First-principles data

## CaMgAg2Sb2 [Pm]
r²SCAN results
minimum Ag–Sb interatomic distance: 2.78 angstrom
minimum Mg–Ag interatomic distance: 2.78 angstrom
minimum Ca–Ag interatomic distance: 2.92 angstrom